{"compound": "NiRh5Ir6", "space_group": "Immm", "method": "r2SCAN", "field gradient Vzz (Ni) [×10²¹ V/m²]": 0.80, "field gradient's asymmetry (Ni)": 0.17, "quadrupole coupling size (Ni) [MHz]": 3.13, "highest NQR line (Ni) [MHz]": 1.57}
{"compound": "NaLi2Rh3O6", "space_group": "C2/m", "method": "r2SCAN", "field gradient Vzz (Na) [×10²¹ V/m²]": -0.191, "field gradient's asymmetry (Na)": 0.49, "quadrupole coupling size (Na) [MHz]": 0.481, "highest NQR line (Na) [MHz]": 0.250, "field gradient Vzz (Li) [×10²¹ V/m²]": 0.042, "field gradient's asymmetry (Li)": 0.05}
{"compound": "Zr6CrIn2", "space_group": "P-62m", "method": "r2SCAN", "field gradient Vzz (Cr) [×10²¹ V/m²]": 5.19, "field gradient's asymmetry (Cr)": 0.14, "quadrupole coupling size (Cr) [MHz]": 18.8, "highest NQR line (Cr) [MHz]": 9.43, "field gradient Vzz (In) [×10²¹ V/m²]": 17.3, "field gradient's asymmetry (In)": 0.01}
{"compound": "In5Ti2Cl12", "space_group": "C2/m", "method": "r2SCAN+U+rVV10", "field gradient Vzz (Ti) [×10²¹ V/m²]": 2.64, "field gradient's asymmetry (Ti)": 0.18, "quadrupole coupling size (Ti) [MHz]": 15.8, "highest NQR line (Ti) [MHz]": 3.37}